Simulation summary

[vdW-DF-cx] Hf2ZrVS8 (hafnium zirconium vanadium sulfide) in P-3m1 (remark: another spin order may be lower): total spin moment per formula unit = 1.02 μB
[r2SCAN] Cu4NiGe2S7 in C2: total spin moment per formula unit = 0.00 μB
[r2SCAN] intermetallic YMnAl4 in F-43m: total spin moment per formula unit = 0.00 μB
[r2SCAN] intermetallic Pt2Ni in P-3m1 (remark: other calculations of this phase find no net moment): total spin moment per formula unit = 1.73 μB